SiH2IF in Cmc21 / r2SCAN+D4 / net magnetisation per formula unit: 0.00 μB
Fe5O3F7 in #5 / r2SCAN+U / total magnetic moment: 3.0 μB/formula unit
AuMnTiP in #129 / r2SCAN+rVV10 (remark: the magnetic order is undecided) / magnetic moment: 0.59 μB/formula unit
Cu2SiSe3 in Cmc21 / r2SCAN+rVV10 / total spin moment: 0.00 μB/formula unit
SnSr3Li in #63 / r2SCAN+rVV10 / total magnetic moment per formula unit: 0.00 μB
In8Ba5Na2Se5 in #139 / r²SCAN / magnetic moment: 0.00 μB/formula unit
C15 Fe2Zr in #227 / revPBE / net magnetic moment: 3.16 μB/formula unit
AsTe2 in #5 / r2SCAN+D4 / total spin moment per formula unit: 0.00 μB
MgAs2 in #98 / r²SCAN / net magnetic moment: 0.00 μB per formula unit
InSc3LaN5 in #147 / r²SCAN / magnetic moment per formula unit: 0.00 μB
Al2Co3 in #123 / PBEsol (remark: doubtful; another spin order may be lower) / magnetic moment: 1.99 μB/formula unit
double perovskite Ba2CdWO6 in Fm-3m / HSE06 / net moment per formula unit: 0.00 μB
SbCrO3 in #161 / PBEsol / net magnetisation per formula unit: 0.00 μB
MnPt in #221 / PBEsol (remark: not the ground state) / total moment μ_tot: 4.43 μB per formula unit
PaLuO4 in #131 / HSE06 / total magnetic moment per formula unit: 0.00 μB
Au(BF4)F in P4/n / r²SCAN / net moment per formula unit: 0.00 μB
MoFeCl4 in #112 / r2SCAN+U+rVV10 / magnetic moment per formula unit: 0.00 μB
Ga3CoO6 in #187 / r2SCAN+rVV10 (remark: the magnetic order is undecided) / net magnetic moment: 0.00 μB/formula unit
PbPd2Sm in #194 / r²SCAN (remark: 4f moments left out) / magnetic moment: 0.00 μB per formula unit
Rh5Ti3 in #11 / r²SCAN / total spin moment: 0.00 μB/formula unit
ZnTi2O in #194 / PBE / total magnetic moment: 0.00 μB/formula unit
cubic perovskite BaRuO3 in Pm-3m / PBEsol+SOC / total moment μ_tot: 1.55 μB per formula unit
barium thorate (BaThO3) in #62 / r2SCAN+rVV10 / net magnetic moment: 0.00 μB per formula unit
TiTa2 in P42/mnm / r²SCAN / total magnetic moment per formula unit: 0.00 μB